At the r²SCAN+rVV10 level, non-crystalline P2O5-doped SiO2 (11.1 mol% P2O5) (remark: a learned potential made the glass) shows a Cahill-Pohl minimum thermal conductivity at 300 K of 0.99 W/(m K), a Cahill-Pohl minimum thermal conductivity at high temperature of 1.1 W/(m K), a longitudinal speed of sound of 5.37 km/s and a transverse speed of sound of 3.31 km/s.
At the r2SCAN level, Ti6C5F (C2/m) shows a states at the Fermi level per eV per atom of its element (Ti 3d) of 0.56, a states at the Fermi level per eV per atom of its element (C 2p) of 0.078 and a states at the Fermi level per eV per atom of its element (F 2p) of 0.047.
According to r2SCAN, the (001) surface plane of Ga2SiTe (P-4m2) has a surface energy of 0.66 J/m2.
At the HSE06 level, ordered KIn0.5Ga0.5S2 (C2/c) shows a theoretical band gap of 3.39 eV.
According to r²SCAN shifted to the HSE06 gap, BaMo2TeO9 (P2_1) has a refractive index at long wavelengths of 2.17, an electronic permittivity of 4.71, a refractive index at 589 nm of 2.25, a birefringence at long wavelengths of 0.118, a birefringence at 589 nm of 0.140 and a Abbe number of 21. In the lab, it shows a size of the birefringence of 0.97 (β, monoclinic, single crystal, at 499654 nm, size of n_z - n_y (dielectric axes), n_y larger, at 0.6 THz, terahertz time-domain spectroscopy).
At the PET-OMat-S (machine-learned potential) level, Pb3SnSe2Te2 (P4/mmm) (+1.5% [110] uniaxial strain) shows a volume of 32.6 Å³/atom.
At the r²SCAN+U level, gadolinium cobalt oxide (Gd5Co2O12) (P1) shows a mean Bader charge (Gd) of 2.16 e, a mean Bader charge (Co) of 1.72 e and a mean Bader charge (O) of -1.19 e.
According to r2SCAN, molybdenum chromium silicide (Mo5CrSi2) (P-4m2) has a plasma frequency of 5.19 eV, a rms Fermi velocity of 5.55 ×10⁵ m/s, a resistivity times mean free path of 10.3 ×10⁻¹⁶ Ω m², a lowest plasma frequency of 5.12 eV, a highest plasma frequency of 5.33 eV and a resistivity times mean free path along best axis of 9.86 ×10⁻¹⁶ Ω m².